Computed values

TiNBr/MoSe2 vdW heterojunction
functional: HSE06 with r2SCAN's spin-orbit shift
remark: unreliable, as it has next to no gap
calculated Eg(MoSe2): 1.795 eV
calculated Eg(TiNBr): 1.597 eV

MoxW1−xSe2 (x = 0.5)/WSSe vdW heterojunction
functional: HSE06 with r2SCAN's spin-orbit shift
calculated Eg(WSSe): 1.90 eV
calculated Eg(Mo0.5W0.5Se2): 1.76 eV

BiOBr/PtTe2 vdW heterojunction
functional: HSE06 with r2SCAN's spin-orbit shift
remark: unreliable, as it has next to no gap
calculated Eg(PtTe2): 0.646 eV
calculated Eg(BiOBr): 3.08 eV